Computed values

FeRhPt in P4/nmm by DFT (r2SCAN) (remark: another spin order may be lower) -> net moment 3.67 μB/formula unit
monoclinic Li4ZnGe2Te3S4 in No. 5 by r2SCAN+rVV10 -> net moment 0.00 μB/formula unit
Ag2ZnSnS4 in I-4 by DFT (r2SCAN) -> net moment 0.00 μB/formula unit
triclinic V3MnRe2Co3Pt3 in No. 2 by DFT (r2SCAN) (remark: doubtful; another spin order may be lower) -> net moment 4.96 μB/formula unit
Ni4Cu5 in I4/mmm by DFT (PBEsol) -> net moment 0.47 μB/formula unit
trigonal Ag2MnN2 in No. 164 by hybrid DFT (HSE06) (remark: another spin order may be lower) -> net moment 2.39 μB/formula unit
Tb2PbTe in R-3m by hybrid DFT (HSE06) (remark: 4f moments left out) -> net moment 0.00 μB/formula unit
monoclinic Cs10Cu2Te2Se5 in No. 8 by DFT (PBE) -> net moment 0.00 μB/formula unit
cubic MoWCo4 in No. 216 by DFT (PBEsol) (remark: doubtful; another spin order may be lower) -> net moment 1.54 μB/formula unit
Zr6FeZn5 in Immm by hybrid DFT (HSE06) -> net moment 0.27 μB/formula unit
cubic Re3P7 in No. 229 by DFT (r2SCAN) -> net moment 0.00 μB/formula unit
hexagonal YMgGa in No. 189 by DFT (r2SCAN) -> net moment 0.00 μB/formula unit
cubic perovskite lanthanum ferrite by HISS (remark: another spin order may be lower) -> net moment 5.0 μB/formula unit
trigonal Cs2LiCrI6 in No. 164 by r2SCAN+U+rVV10 -> net moment 0.00 μB/formula unit
hexagonal YVSe2Te2 in No. 187 by PBE+D3(BJ) (remark: not the ground state) -> net moment 1.65 μB/formula unit
cubic Cu2MnSn in No. 225 by r2SCAN+rVV10 -> net moment 4.1 μB/formula unit
hexagonal BaLa3Ru2 in No. 191 by DFT (r2SCAN) -> net moment 0.00 μB/formula unit
tetragonal ScTiVO4 in No. 95 by r2SCAN+U -> net moment 0.00 μB/formula unit
triclinic GaTi3O8 in No. 2 by r2SCAN+U (remark: the magnetic order is undecided) -> net moment 1.00 μB/formula unit
tetragonal Ni10Cu2Zn4N3 in No. 139 by DFT (r2SCAN) -> net moment 0.00 μB/formula unit
cubic CaAg5 in No. 216 by DFT (PBEsol) -> net moment 0.00 μB/formula unit
tetragonal Pu4SO3F4 in No. 121 by BEEF-vdW (remark: another spin order may be lower) -> net moment 20.00 μB/formula unit
trigonal AgScTe2 in No. 164 by r2SCAN+rVV10 -> net moment 0.00 μB/formula unit
Nb4InC2As in P-6m2 by DFT (r2SCAN) -> net moment 0.00 μB/formula unit